lanthanum cobaltite (LaCoO$_{3}$) [Imma] | DFT (r2SCAN) | cell volume 227.6 Å³ | number of formula units Z 4 | volume per atom 11.38 Å³
Cu$_{2}$SiO$_{3}$ [Cmc2$_{1}$] | PET-OMAD-S (machine-learned potential) | unit cell volume (24 atoms) 283.7 Å³ | volume per atom 11.82 Å³
LiBePdBr5 [Pm] | r²SCAN+rVV10 | conventional cell volume (8 atoms) 225.0 Å³ | volume per atom 28.13 Å³
Ga$_{3}$AlAs$_{4}$ [Amm2] | revPBE+D3(BJ) | unit-cell volume 361.4 Å³ | number of formula units Z 2
Ti$_{4}$CoGa$_{3}$ [P4/mmm] | DFT (r2SCAN) | cell volume V 119.4 Å³ | number of formula units Z 1
WNiPt [P2$_{1}$/m] | DFT (r2SCAN) | conventional cell volume (Z = 2) 82.50 Å³
TaIrAgAl [F$\bar{4}$3m] | DFT (r2SCAN) | volume of the unit cell 253.8 Å³ | number of formula units Z 4
sodium lutetium sulfide (NaLuS$_{2}$) [I4$_{1}$/amd] | DFT-PBEsol | cell volume V (16 atoms) 330.1 Å³